When Au8Rh (I4/mmm) is calculated with r²SCAN, the CIELAB lightness L* is 83, the a* value is 3, the colour coordinate b* is 6 and the chroma (C*_ab) is 7.
When Bi2GaMg3 (C2/m) is calculated with r2SCAN+rVV10, the CIELAB lightness L* is 83, the a* value is -2, the colour coordinate b* is -3 and the chroma (C*_ab) is 4.
We ran r²SCAN on Ta2LaLi2O7 (I4/mmm) and found that its CIELAB lightness L* is 33, its a* value is 8, its colour coordinate b* is 3 and its chroma (C*_ab) is 8.
When PtHoGe (Pnma) is calculated with r²SCAN, the CIELAB lightness L* is 72, the a* value is -2, the colour coordinate b* is 5 and the chroma (C*_ab) is 5.
When Ga4CuRhY2 (Amm2) is calculated with r²SCAN, the CIELAB lightness L* is 77, the a* value is 3, the colour coordinate b* is 6 and the chroma (C*_ab) is 7.
We ran r²SCAN on Ni9V2As (P4/mmm) and found that its CIELAB lightness L* is 85, its a* value is 1, its colour coordinate b* is 1 and its chroma (C*_ab) is 2.
We ran r²SCAN on Y2MgNi4Sn3 (P-4m2) and found that its CIELAB lightness L* is 73, its a* value is 8, its colour coordinate b* is 9 and its chroma (C*_ab) is 12.
When Mn2SiB2 (Cmmm) is calculated with r²SCAN, the CIELAB lightness L* is 76, the a* value is -1, the colour coordinate b* is 6 and the chroma (C*_ab) is 6.
When AlGa5Ca6 (Cmmm) is calculated with r²SCAN, the CIELAB lightness L* is 83, the a* value is 6, the colour coordinate b* is 8 and the chroma (C*_ab) is 10.
We ran r²SCAN on GaZn3 (I4/mmm) and found that its CIELAB lightness L* is 92, its a* value is 5, its colour coordinate b* is -2 and its chroma (C*_ab) is 5.
We ran r²SCAN on NbZr2Si2 (P4/mbm) and found that its CIELAB lightness L* is 74, its a* value is 2, its colour coordinate b* is 1 and its chroma (C*_ab) is 2.
When Al2Zn3Ag2 (C2/m) is calculated with r²SCAN, the CIELAB lightness L* is 92, the a* value is -1, the colour coordinate b* is 4 and the chroma (C*_ab) is 4.